Calculated properties

DFT (r2SCAN) run on Pd₇Te in #225 finished: E_form = -0.12 eV atom⁻¹
DD-r2SCANH run on GeO₅Sc₂ in #15, +2% [010] uniaxial strain, lateral dimensions fixed finished: calculated smallest direct gap = 7.381 eV
DFT (r2SCAN) run on B2 CuZn (110), CuZn-terminated, with CuZn beneath finished: E_surf = 1.35 J/m2
DFT (r2SCAN) run on AsScV in #62 finished: Sc 3d orbital occupancy per atom = 2.0, EF-referenced center of mass of the occupied Sc 3d partial DOS = -2.04 eV, V 3d orbital occupancy per atom = 4.0, EF-referenced center of mass of the occupied V 3d partial DOS = -1.56 eV, As 4s orbital occupancy per atom = 1.5, EF-referenced center of mass of the occupied As 4s partial DOS = -11.96 eV
DFT (r2SCAN) run on HgK₂S₄Sn in #121 finished: density = 4.20 g/cc, decomposition energy (negative if stable) = 0 meV per atom, atomization energy per atom = 3.04 eV atom⁻¹
DFT (r2SCAN) run on tetragonal silicon(IV) sulfide (101) finished: E_surf = 0.76 J/m2
r2SCAN+rVV10 run on Ag₂As₄Sr₃ in #12 finished: elastic modulus c11 = 78.0 GPa, elastic modulus c12 = 41.3 GPa, elastic modulus c13 = 26.0 GPa, elastic modulus c22 = 128 GPa, elastic modulus c23 = 36.8 GPa, elastic modulus c33 = 83.7 GPa
r2SCAN+rVV10 run on HfNBr in Pmmn, (001) surface, ending in Br over Hf finished: Δz of surface Br (positive away from the slab center) = 0.01 Å
WC run on NbPt₆Sn in #123 finished: mean density of states in a window of roughly ±0.2 eV centred on EF = 0.662 states/eV per atom
DFT (r2SCAN) run on LuWO4Cl in P-1 finished: E(VB) − E(VB−1) = 0.13 eV
PET-OMat-S (machine-learned potential) run on STe₂Zn₃ in #156 finished: E_form = -0.53 eV atom⁻¹
hybrid DFT (HSE06) run on PrRb₂S₄Tm in #10 (remark: 4f levels left out) finished: calculated band-gap energy = 3.10 eV
DFT (r2SCAN) run on MnRu₄Ti₃ in #123 finished: bulk modulus = 215 GPa
DFT (r2SCAN) run on Ga₂RaS₆Si in #1 finished: r2SCAN band gap without spin-orbit coupling = 3.39 eV
RPA@r2SCAN run on Au₂CuZn in #123 finished: E_form = -0.18 eV atom⁻¹
DFT (r2SCAN) run on Zn₇Zr₂ in #166 finished: magnetic moment = 0.00 Bohr magnetons per atom
DFT (r2SCAN) run on MoRuV₄ in #123 finished: shear modulus μ = 90.7 GPa, Young's modulus (Y) = 241 GPa, Poisson ratio = 0.33, density = 8.19 g/cc, B = 237 GPa, universal elastic anisotropy (AU) = 0.51
r2SCAN+rVV10 with HSE06 band edges run on Ge₃O₉Sb₂ in #176, Hᵢ center, growth conditions giving the lowest defect formation energy finished: midgap formation energy = 0.95 eV
TM run on PdPt₇ in #225, +1.5% isotropic strain within the (001) plane finished: cell volume per atom = 15.1 Å³ per atom
r2SCAN+rVV10 run on I4₁/amd CaCrO₄(100)/C2/m As₂Te₃(001) interface finished: work of separation (WoS) = 0.27 J/m2, shortest distance across the interface = 2.83 Å, interface dipole = 0.53 eV
MACE-MPA-0 (machine-learned potential) run on La₂O₂Pd in #139 finished: E_form = -2.61 eV atom⁻¹
r2SCAN+rVV10 run on Fm3̄m Cu(100)/Pm3̄m HoMg(100) interface finished: work of separation (WoS) = 2.80 J/m2, shortest distance across the interface = 2.57 Å, contact potential = 1.54 eV
r2SCAN+rVV10 shifted to the HSE06 gap run on C₄H₈N₂O₅ in #62 finished: real part of the refractive index for E ∥ a at 589 nm = 1.74, refractive index at 589 nm for light polarized along b = 1.45, c-axis refractive index at 589 nm = 1.73
DFT (r2SCAN) run on Li₅Na₂Sn₄ in #166 finished: reflectance at a wavelength of 450 nm = 42 %, reflectance at a wavelength of 550 nm = 37 %, reflectance at a wavelength of 633 nm = 35 %, reflectance at a wavelength of 650 nm = 36 %
r2SCAN+U run on KNiPO₄ (potassium nickel phosphate) in #33 finished: average Bader charge of K = 0.88 e, average Bader charge of Ni = 1.38 e, average Bader charge of P = 3.86 e, average Bader charge of O = -1.53 e
DFT (r2SCAN) run on O₂₄RhSn₁₁ in #47 finished: E_form = -1.77 eV atom⁻¹
hybrid DFT (HSE06) run on CdLi₂P₂Zn in #160 finished: calculated direct band gap = 1.81 eV, calculated band gap with SOC = 1.80 eV
DFT (r2SCAN) run on Y4AsPS2 in P2/m finished: λ at the reflectance dip = 650 nm, dip reflectivity R_dip = 3 %
DFT (r2SCAN) run on Ni₉ScZr₂ in #123 finished: mean imaginary dielectric constant ε₂ due to interband transitions at wavelengths of 800 to 2500 nm = 15
r2SCAN+rVV10 run on amorphous Si77C16B7 at 2.183 g/cm³ (remark: a learned potential made the glass) finished: Young's modulus (Y) = 118.973 GPa, average nearest-neighbor bond length = 2.204 Å, formation energy relative to the pure elements = 0.334 eV atom⁻¹, p = -5.013 GPa
HSE06 + spin-orbit coupling run on InO₆SbSr₂ in #14, conduction electrons finished: thermoelectric power at 600 K and a carrier density of 1e+18 cm⁻³ = -448 uV/K, thermoelectric power at 600 K and a carrier density of 1e+19 cm⁻³ = -254 uV/K, thermoelectric power at 600 K and a carrier density of 1e+20 cm⁻³ = -94 uV/K
r2SCAN+rVV10 run on AsFrLi₂ in #59 finished: zz component of the Fr electric-field-gradient tensor in its principal axis system = -23.5 ×10²¹ V/m², η of the EFG at Fr = 0.21, zz component of the Li electric-field-gradient tensor in its principal axis system = 0.31 ×10²¹ V/m², η of the EFG at Li = 0.00, modulus of the lithium nuclear quadrupole coupling e²Qq/h = 0.298 MHz, frequency of the uppermost Li NQR line = 0.149 MHz